Calculated properties

According to TM, NpI3 (Cmcm) (remark: other calculations of this phase find no net moment) has a total magnetic moment of 4.00 μB/formula unit. According to PBE+U, Pd$_{6}$PtEu$_{3}$B$_{2}$ (R-3m) (remark: another spin order may be lower) has a net magnetic moment of 21.18 μB per formula unit. According to r2SCAN meta-GGA, NbMnAsO$_{2}$ (Ama2) has a total magnetic moment of 0.00 μB per formula unit. According to r²SCAN+rVV10, AlKSi$_{2}$S$_{6}$ (P1) has a total moment μ$_{tot}$ of 0.00 μB per formula unit. At the r²SCAN+rVV10 level, ZnMn$_{2}$As$_{2}$ (Cm) shows a total magnetic moment of 0.00 μB per formula unit. According to BLYP, Cr$_{2}$NiScO$_{6}$ (R3) (remark: not the ground state) has a magnetic moment of 5.63 μB per formula unit. According to GGA-PBE, MnCa$_{2}$P$_{2}$ (Ibam) has a total magnetic moment of 0.00 μB per formula unit. According to r2SCAN meta-GGA, ZnCr$_{2}$Sc (P4mm) has a total magnetic moment of 0.00 μB/formula unit.